{"formula": "MnZn2As2", "sg": "P-3m1", "xc": "r2SCAN+rVV10", "magnetic moment [μB/atom]": 0.00}